Ba4AgP [P4/mmm] by r2SCAN meta-GGA -> plasma frequency 2.01 eV, rms Fermi velocity 3.49 ×10⁵ m/s, resistivity times mean free path 45.0 ×10⁻¹⁶ Ω m², lowest plasma frequency 1.62 eV, highest plasma frequency 2.18 eV, resistivity times mean free path along best axis 39.2 ×10⁻¹⁶ Ω m²
Ho$_3$GaO$_6$ [Cmc2$_1$] by HSE06 hybrid DFT -> electronic permittivity 3.69, refractive index 1.92, birefringence 0.036, reflectance below the gap 0.099, electronic polarisability 14.6 Å³ per formula unit
Ruddlesden-Popper SrLa$_2$Al$_2$O$_7$ [I4/mmm], vacancy on the strontium sublattice, Δμ at the growth limit of lowest defect ΔH$_f$ by r2SCAN with HSE06 band edges -> formation energy with Fermi level in mid gap 1.89 eV
Sr$_2$EuUO$_6$ [P2$_1$/c] by r2SCAN meta-GGA -> states at Fermi level with spin-orbit coupling 1.05 per eV per atom
Y$_2$(CN$_2$)$_3$ (yttrium carbodiimide) [C2/m], yttrium-site lanthanum, μ$_i$ fixed by the host's decomposition phases by r2SCAN with HSE06 band edges -> formation energy with Fermi level at valence band top (charge 0) 0.19 eV
FeTiTe [F-43m], temperature: 300, bands: hse06, carriers: holes, doping: 19 by perturbation theory (r2SCAN) -> electronic permittivity, as AMSET was given it 19.2
TaNiCo$_4$ [F-43m] by DFT (PBEsol) -> formation energy -0.11 eV per atom
ScSbTe3 [Pnma] by r2SCAN+rVV10 -> hole mass (along b) 0.68 m_e, hole mass (along a) 0.73 m_e, hole mass (along c) 1.0 m_e
Sr$_5$P$_3$F [P6$_3$/mcm], hole-type charge carriers by r2SCAN+SOC -> highest power factor over relaxation time (300 K) 2.3 ×10¹⁰ W/(m K² s), highest power factor over relaxation time (600 K) 6.2 ×10¹⁰ W/(m K² s), highest power factor over relaxation time (900 K) 11 ×10¹⁰ W/(m K² s)
Mg2FeIr5B2 [P4/mbm], (100) surface, ending in B over Ir by r2SCAN meta-GGA -> work function 5.19 eV
Sc11Nb3O24 [P1], holes by HSE06+SOC -> highest power factor over relaxation time (300 K) 9.5 ×10¹⁰ W/(m K² s), highest power factor over relaxation time (600 K) 14 ×10¹⁰ W/(m K² s), highest power factor over relaxation time (900 K) 14 ×10¹⁰ W/(m K² s)
ScMgPd$_2$Al$_4$ [Amm2] by r2SCAN meta-GGA -> interband ε2 (3 eV) 12, interband ε2 (5 eV) 6.8
Sr$_2$RuRhSi$_2$ [P-4m2] by r2SCAN meta-GGA -> field gradient Vzz (Sr) -2.89 ×10²¹ V/m², field gradient's asymmetry (Sr) 0.21, quadrupole coupling size (Sr) 21.3 MHz, highest NQR line (Sr) 3.53 MHz, field gradient Vzz (Ru) 4.62 ×10²¹ V/m², field gradient's asymmetry (Ru) 0.00
AgZnInSe3 [Cm], interstitial H, in the growth that favours it most by r2SCAN+rVV10 with HSE06 band edges -> formation energy with Fermi level at valence band top (charge +1) 0.81 eV, formation energy with Fermi level at valence band top (charge 0) 1.75 eV, formation energy with Fermi level at valence band top (charge -1) 2.75 eV
La$_2$IrCu [Amm2] by r2SCAN meta-GGA -> mean Bader basin volume (La) 23.4 Å³, mean Bader basin volume (Ir) 29.2 Å³, mean Bader basin volume (Cu) 21.5 Å³
rock-salt magnesium selenide by HSE06+D3 -> net magnetic moment 0.00 μB per atom
Sc$_2$Rh$_3$Au$_3$ [Pmmm] by r2SCAN meta-GGA -> absorption of a small sphere in water (400 to 700 nm) 9.8 μm²/μm³, absorption of a small sphere in water (700 to 1350 nm) 4.1 μm²/μm³
GaN(10-10) covered by Sn by r2SCAN with HSE06 band edges (remark: this method failed its lab check) -> electron barrier 1.06 eV, hole barrier 2.09 eV
ordered Hf$_{0.5}$Zr$_{0.5}$PdCuGa [P-4m2] by r2SCAN meta-GGA -> formation energy -0.53 eV per atom
NiAsTe [Pmn2$_1$] by r2SCAN meta-GGA -> absorption of a small sphere in water (400 to 700 nm) 12 μm²/μm³, absorption of a small sphere in water (700 to 1350 nm) 5.2 μm²/μm³
ordered K$_{0.5}$Li$_{0.5}$HgI$_3$ [R-3] by r2SCAN+rVV10 -> field gradient's asymmetry (I) 0.23, quadrupole coupling size (I) 933 MHz, highest NQR line (I) 277 MHz
Hf3Mo4N7 [C2/m] by r2SCAN meta-GGA -> computed band gap 0.00 eV
Ca$_8$Ga$_2$Ge [C2/m] by r2SCAN meta-GGA -> plasma frequency 1.91 eV, rms Fermi velocity 3.33 ×10⁵ m/s, resistivity times mean free path 47.8 ×10⁻¹⁶ Ω m², lowest plasma frequency 1.69 eV, highest plasma frequency 2.05 eV, resistivity times mean free path along best axis 44.1 ×10⁻¹⁶ Ω m²
SrP$_3$ [C2/m] by HSE06 hybrid DFT -> computed widest gap near the Fermi level 0.977 eV, computed gap between filled and empty levels 0.977 eV